DFT results

PET-OMat-S (machine-learned potential) predicts that ZrVGa (I4/mmm) has a volume of the conventional unit cell of 208.4 Å³, a number of atoms in the cell of 12 and a volume per atom of 17.37 Å³.